{"compound": "GePb3S4", "space_group": "R-3m", "system": "at the lattice parameters of Pb3SnS4", "method": "HSE06", "calculated smallest direct gap [eV]": 0.869}